r2SCAN with HSE06 band edges gives Zr on the Sc site in Er3K4O8Sc [R-3m] (remark: further charges may be stable) an emission FWHM at 300 K for hole capture in charge state 0 of 0.67 eV.

HSE06 gives Ca2La3Si3O13 [P63/m] a calculated E_gap of 1.4 eV.

r2SCAN+rVV10 predicts that amorphous hafnium zirconium aluminum oxide (Hf0.46Zr0.4Al0.14O1.93) (remark: a learned potential made the glass) has a mass density (ρ) of 7.244 g/cm³, an E-modulus of 152.337 GPa, a ⟨CN_cation⟩ of 6.284, an avg. bond length of 2.085 Å and an E_form of -3.647 eV/atom.

MS0 predicts that Li3NaO6Sn2 [P1] has an average electron effective mass of 0.44 m_0.

r²SCAN gives B4O12Sc3Tl [R32] a 6s-projected electron count per Tl site in the occupied bands of 0.9, a band center ε_6s − E_VBM of occupied Tl states of -5.29 eV, a 6p-projected electron count per Tl site in the occupied bands of 0.7, a band center ε_6p − E_VBM of occupied Tl states of -3.38 eV, a 3d-projected electron count per Sc site in the occupied bands of 1.1 and a band center ε_3d − E_VBM of occupied Sc states of -3.09 eV.

r2SCAN+U predicts that MnPuO4(OH)2 [Cm] has a 3d-projected electron count per Mn site in the occupied bands of 4.8, a band center ε_3d − E_VBM of occupied Mn states of -3.32 eV, a 6d-projected electron count per Pu site in the occupied bands of 1.6, a band center ε_6d − E_VBM of occupied Pu states of -3.80 eV, a 5f-projected electron count per Pu site in the occupied bands of 4.7 and a band center ε_5f − E_VBM of occupied Pu states of -2.41 eV.

r²SCAN gives Al2RhV [P4/mmm] a formation energy of -0.7 eV/atom.

r²SCAN gives As3Sc8SiTe4 [R-3m] a dNN(Sc–Si) of 2.68 Å, a dNN(Sc–As) of 2.71 Å and a dNN(Sc–Te) of 2.97 Å.

MACE-MPA-0 (machine-learned potential) gives CaGeS2O8 [R-3m] a formation energy of -1.8 eV/atom.

r²SCAN predicts that Ag2Ca8Pd [C2/m] has a volume of 31 Å³ per atom.

r²SCAN gives Al2NiS4 [P4122] (temp. 300 K) a phonon frequency at which cumulative κ_lat reaches 50% of the total of 60 cm^-1 and a phonon frequency at which cumulative κ_lat reaches 90% of the total of 117 cm^-1.

r2SCAN+U gives IrNiO6Sb [P42nm] an rms vibrational amplitude of nickel along a single axis at T = 0 K of 0.036 Å, an rms vibrational amplitude of iridium along a single axis at T = 0 K of 0.024 Å, an rms vibrational amplitude of antimony along a single axis at T = 0 K of 0.028 Å and an rms vibrational amplitude of oxygen along a single axis at T = 0 K of 0.052 Å.